First-principles data

MACE-MPA-0 (machine-learned potential) run on SrPtGe3 [Fmm2, #42] finished: unit cell volume = 423.5 Å³, number of atoms in the cell = 20
r2SCAN run on FrBaRhH6 [F-43m, #216] finished: volume of the conventional unit cell (36 atoms) = 608.0 Å³
r2SCAN run on Hf3TiO2(AsO4)4 [Cm, #8] finished: unit cell volume = 704.6 Å³, number of formula units Z = 2, volume per atom = 13.55 Å³
rev-vdW-DF2 run on COS [R3m] finished: volume of the conventional unit cell (hexagonal axes) = 190.7 Å³, number of formula units Z = 3
PBEsol run on CrSi2-type tantalum digermanide finished: unit-cell volume (9 atoms) = 142.3 Å³, volume per atom = 15.81 Å³
r2SCAN run on LaMo4C4 [I4/m, #87] finished: cell volume V = 238.7 Å³, number of atoms in the cell = 18, volume per atom = 13.26 Å³
r2SCAN run on AlSi2C4P [I-42m, #121] finished: volume of the unit cell (Z = 2) = 166.6 Å³, volume per atom = 10.41 Å³
r2SCAN run on Co13Pt3 [R3m, #160] finished: conventional cell volume (hexagonal axes, Z = 3) = 564.5 Å³
r2SCAN run on YLuSc2Ta4O16 [C2, #5] finished: volume of the conventional unit cell = 556.1 Å³, number of formula units Z = 2, volume per atom = 11.59 Å³
r2SCAN run on BaMn2Ge2 [I4/mmm, #139] finished: unit cell volume = 219.4 Å³, number of atoms in the cell = 10
r2SCAN run on Hf3As2 [C2/m, #12] finished: unit-cell volume (Z = 4) = 387.1 Å³
PET-OMat-S (machine-learned potential) run on ReMoO6 [Cmmm, #65] finished: cell volume (Z = 6) = 724.8 Å³
rVV10 run on InSbSeTe2 [C2/m, #12] finished: unit cell volume = 631.3 Å³, number of atoms in the cell = 20, volume per atom = 31.57 Å³
r²SCAN+rVV10 run on PdN6H12O4 [C2/m] (remark: doubtful: the cells may be in different spin or electronic states, so their differences needn't come from the stated change) finished: unit cell volume (46 atoms) = 393.5 Å³
HSE06 run on Cs2KZrOBr5 [I4mm, #107] finished: unit-cell volume = 725.2 Å³, number of atoms in the cell = 20
r2SCAN run on Au4CuSn [Cmmm, #65] finished: conventional cell volume (Z = 2) = 208.7 Å³